We ran r²SCAN+U on Cr2VO5 (I41/amd) (at 600 K) and found that its lattice thermal conductivity is 7.2 W/(m K), its isotopically pure lattice thermal conductivity is 7.2 W/(m K), its lattice thermal conductivity in 100 nm grains is 5.8 W/(m K), its lattice thermal diffusivity is 2.3 mm²/s, its isochoric heat capacity is 3.18 MJ/(m³ K) and its heat capacity weighted anharmonic linewidth percent of frequency is 3.4.

We ran r2SCAN on LaNiIO6 (P312) (T = 300 K) and found that its lattice thermal conductivity is 6.2 W/(m K), its isotopically pure lattice thermal conductivity is 6.2 W/(m K), its lattice thermal conductivity in 100 nm grains is 4.4 W/(m K), its lattice thermal diffusivity is 2.7 mm²/s, its isochoric heat capacity is 2.34 MJ/(m³ K) and its heat capacity weighted anharmonic linewidth percent of frequency is 1.4.

We ran r²SCAN+rVV10 on K3CeY2Se6 (C2/m) (at 600 K) and found that its lattice thermal conductivity (a) is 2.2 W/(m K), its lattice thermal conductivity (b) is 2.0 W/(m K) and its lattice thermal conductivity (c) is 1.2 W/(m K).

We ran r²SCAN+rVV10 on the K-Mn-Bi compound KMnBi (P4/nmm) (T = 300 K) and found that its lattice thermal conductivity (a) is 3.4 W/(m K), its lattice thermal conductivity (b) is 3.4 W/(m K) and its lattice thermal conductivity (c) is 1.4 W/(m K).

When Zr3O3N2 (Cm) (T = 300 K) is calculated with r2SCAN, the lattice thermal conductivity (a) is 11 W/(m K), the lattice thermal conductivity (b) is 14 W/(m K) and the lattice thermal conductivity (c) is 15 W/(m K).

We ran r2SCAN on zinc-blende beryllium selenide (T = 300 K) and found that its lattice thermal conductivity is 100 W/(m K), its isotopically pure lattice thermal conductivity is 240 W/(m K), its lattice thermal conductivity in 100 nm grains is 37 W/(m K), its lattice thermal diffusivity is 52 mm²/s, its isochoric heat capacity is 1.91 MJ/(m³ K) and its heat capacity weighted anharmonic linewidth percent of frequency is 0.20.

When Zn3CoAl8O16 (zinc cobalt aluminum oxide) (P-4m2) (T = 600 K) is calculated with r²SCAN+U, the lattice thermal conductivity is 12 W/(m K), the isotopically pure lattice thermal conductivity is 12 W/(m K), the lattice thermal conductivity in 100 nm grains is 8.5 W/(m K), the lattice thermal diffusivity is 3.1 mm²/s, the isochoric heat capacity is 3.93 MJ/(m³ K) and the heat capacity weighted anharmonic linewidth percent of frequency is 2.0.

We ran r²SCAN+U on MnGa2MoO6 (manganese gallium molybdenum oxide) (C2/c) (T = 600 K) and found that its lattice thermal conductivity (a) is 4.5 W/(m K), its lattice thermal conductivity (b) is 4.7 W/(m K) and its lattice thermal conductivity (c) is 6.3 W/(m K).